{"compound": "VF5", "space_group": "P-4", "method": "derived from HSE06, and from the study of self-trapping (r²SCAN+rVV10, with the carrier's self-interaction removed), with any spin-orbit correction", "theoretical E_g (incl. any SOC shift) − small electron polaron level depth [eV]": 2.08}